According to r2SCAN+rVV10 with HSE06 band edges, the cubic KCl(100)/tetragonal Ba2OTe(001) heterojunction has a valence band step from Ba2OTe to KCl of -2.99 eV and a conduction band step from Ba2OTe to KCl of 1.19 eV.
At the r2SCAN+rVV10 with HSE06 band edges level, the orthorhombic ZnCl2(100)/zircon GdVO4(100) heterojunction (remark: 4f levels left out) shows a valence band step from GdVO4 to ZnCl2 of 0.279 eV and a conduction band step from GdVO4 to ZnCl2 of 1.39 eV.
At the r2SCAN+rVV10 with HSE06 band edges level, the cubic BaSe(100)/eulytine-type Bi4Ge3O12(100) heterojunction shows a valence band step from Bi4Ge3O12 to BaSe of 2.01 eV and a conduction band step from Bi4Ge3O12 to BaSe of 0.0916 eV.
According to r2SCAN+rVV10 with HSE06 band edges, P-3m1 ZrS2(0001) on R-3c TeO3(0001) has a valence band step from TeO3 to ZrS2 of 2.02 eV and a conduction band step from TeO3 to ZrS2 of 0.542 eV.
According to r2SCAN+rVV10 with HSE06 band edges, Fm-3m K2Pt(110) on F-43m InAs(110) has a valence band step from InAs to K2Pt of -0.69 eV and a conduction band step from InAs to K2Pt of 0.84 eV.
At the r2SCAN+rVV10 with HSE06 band edges level, the cubic GaAs(110)/hexagonal Si3N4(10-10) heterojunction shows a valence band step from Si3N4 to GaAs of 1.04 eV and a conduction band step from Si3N4 to GaAs of -3.45 eV.
According to HSE06, the tetragonal AlGaAs2(100) [zincblende (110)]/tetragonal InGaP2(100) [zincblende (110)] heterojunction (remark: not checked against measurements) has a valence band step from InGaP2 to AlGaAs2 of 0.13 eV and a conduction band step from InGaP2 to AlGaAs2 of 0.10 eV.
At the r2SCAN+rVV10 with HSE06 band edges level, I-42d CuGaS2(110) on P-4m2 InGaAs2(100) [zincblende (110)] shows a valence band step from InGaAs2 to CuGaS2 of -0.72 eV and a conduction band step from InGaAs2 to CuGaS2 of 0.91 eV.
At the r2SCAN+rVV10 level, the tetragonal ZnSnP2(110)/tetragonal ZnSiAs2(110) heterojunction (remark: not checked against measurements) shows a valence band step from ZnSiAs2 to ZnSnP2 of -0.15 eV and a conduction band step from ZnSiAs2 to ZnSnP2 of -0.19 eV.
At the r2SCAN+rVV10 with HSE06 band edges level, Fm-3m GeTe(100) on P42/mnm ZnF2(100) shows a valence band step from ZnF2 to GeTe of 5.79 eV and a conduction band step from ZnF2 to GeTe of -0.08 eV.
At the r2SCAN+rVV10 with HSE06 band edges level, the cubic ScNiSb(110)/cubic Mg3P2(110) heterojunction shows a valence band step from Mg3P2 to ScNiSb of 2.22 eV and a conduction band step from Mg3P2 to ScNiSb of 0.347 eV.
According to r2SCAN+rVV10 with HSE06 band edges, the rhombohedral Al2O3(01-12)/orthorhombic BaI2(101) heterojunction has a valence band step from BaI2 to Al2O3 of -2.48 eV and a conduction band step from BaI2 to Al2O3 of 1.82 eV.
According to r2SCAN+rVV10 with HSE06 band edges, Pbcn AlTaO4(001) on P212121 BaGeO3(001) has a valence band step from BaGeO3 to AlTaO4 of 0.889 eV and a conduction band step from BaGeO3 to AlTaO4 of 0.367 eV.
According to r2SCAN+rVV10 with HSE06 band edges, Fm-3m Xe(100) on I-42m Cu2HgSiTe4(001) has a valence band step from Cu2HgSiTe4 to Xe of -3.40 eV and a conduction band step from Cu2HgSiTe4 to Xe of 2.88 eV.
According to r2SCAN+rVV10 with HSE06 band edges, the tetragonal ZnGa2Se4(001)/cubic SrN2O6(100) heterojunction has a valence band step from SrN2O6 to ZnGa2Se4 of 3.48 eV and a conduction band step from SrN2O6 to ZnGa2Se4 of 0.13 eV.
At the r2SCAN+rVV10 with HSE06 band edges level, the rhombohedral MgB9N(01-15)/tetragonal CuInS2(103) heterojunction shows a valence band step from CuInS2 to MgB9N of 0.442 eV and a conduction band step from CuInS2 to MgB9N of 1.61 eV.
According to r2SCAN+rVV10 with HSE06 band edges, the tetragonal Ba4Sb2O(001)/rhombohedral KErS2(10-14) heterojunction (remark: 4f levels left out) has a valence band step from KErS2 to Ba4Sb2O of 1.71 eV and a conduction band step from KErS2 to Ba4Sb2O of -0.53 eV.
At the r2SCAN+rVV10 with HSE06 band edges level, F-43m GaP(100) on Pa-3 SrN2O6(100) shows a valence band step from SrN2O6 to GaP of 4.16 eV and a conduction band step from SrN2O6 to GaP of 0.59 eV.
According to r2SCAN+rVV10 with HSE06 band edges, C2/c Al2Ge2O7(11-1) on P-62m SrP(10-10) has a valence band step from SrP to Al2Ge2O7 of -4.47 eV and a conduction band step from SrP to Al2Ge2O7 of 0.0487 eV.
At the r2SCAN+rVV10 with HSE06 band edges level, the hexagonal MnTe(10-12)/tetragonal BiOBr(001) heterojunction shows a valence band step from BiOBr to MnTe of 3.03 eV and a conduction band step from BiOBr to MnTe of 1.30 eV.
According to r2SCAN+rVV10 with HSE06 band edges, the rhombohedral AlF3(11-20)/β-TeO3(11-20) heterojunction, lattice match 2 has a valence band step from TeO3 to AlF3 of -1.88 eV and a conduction band step from TeO3 to AlF3 of 5.72 eV.
According to r2SCAN+rVV10, the tetragonal AlInAs2(100) [zincblende (110)]/tetragonal ZnSnP2(110) heterojunction (remark: not checked against measurements) has a valence band step from ZnSnP2 to AlInAs2 of 0.16 eV and a conduction band step from ZnSnP2 to AlInAs2 of 0.00 eV.
At the r2SCAN+rVV10 with HSE06 band edges level, I-42d CdGeAs2(110) on F-43m AlAs(110) (remark: not checked against measurements) shows a valence band step from AlAs to CdGeAs2 of 0.65 eV and a conduction band step from AlAs to CdGeAs2 of -0.88 eV.
At the r2SCAN+rVV10 with HSE06 band edges level, the trigonal Hf2N2S(0001)/t-ZrO2(101) heterojunction shows a valence band step from ZrO2 to Hf2N2S of 2.18 eV and a conduction band step from ZrO2 to Hf2N2S of -1.76 eV.
At the r2SCAN+rVV10 with HSE06 band edges level, R-3m SrNiF6(10-10) on P42/mnm SnO2(110) shows a valence band step from SnO2 to SrNiF6 of -2.36 eV and a conduction band step from SnO2 to SrNiF6 of -1.38 eV.
According to r2SCAN+rVV10 with HSE06 band edges, R-3m CsICl2(0001) on P63/mmc WSe2(0001) has a valence band step from WSe2 to CsICl2 of -1.08 eV and a conduction band step from WSe2 to CsICl2 of 0.707 eV.
At the r2SCAN+rVV10 with HSE06 band edges level, Fm-3m HfO2(111) on Pmn21 Cu3AsS4(010) shows a valence band step from Cu3AsS4 to HfO2 of -2.57 eV and a conduction band step from Cu3AsS4 to HfO2 of 1.89 eV.
At the r2SCAN+rVV10 with HSE06 band edges level, the cubic InSb(100)/tetragonal CdZnTe2(001) [zincblende (100)] heterojunction, lattice match 4 (remark: not checked against measurements) shows a valence band step from CdZnTe2 to InSb of 0.43 eV and a conduction band step from CdZnTe2 to InSb of -1.01 eV.
According to r2SCAN+rVV10 with HSE06 band edges, the tetragonal MgF2(110)/cubic Rb2PtCl6(100) heterojunction has a valence band step from Rb2PtCl6 to MgF2 of -4.26 eV and a conduction band step from Rb2PtCl6 to MgF2 of 2.36 eV.
At the r2SCAN+rVV10 with HSE06 band edges level, the NaCl-type TmN(100)/tetragonal HgCdTe2(001) [zincblende (100)] heterojunction (remark: 4f levels left out) shows a valence band step from HgCdTe2 to TmN of 0.59 eV and a conduction band step from HgCdTe2 to TmN of 1.10 eV.
At the r2SCAN+rVV10 with HSE06 band edges level, Fm-3m PbS(111) on Pmn21 Cu3PSe4(010) shows a valence band step from Cu3PSe4 to PbS of 0.81 eV.
At the r2SCAN+rVV10 with HSE06 band edges level, the cubic BaSe(100)/tetragonal Rb2CaH4(001) heterojunction shows a valence band step from Rb2CaH4 to BaSe of 1.10 eV and a conduction band step from Rb2CaH4 to BaSe of -0.65 eV.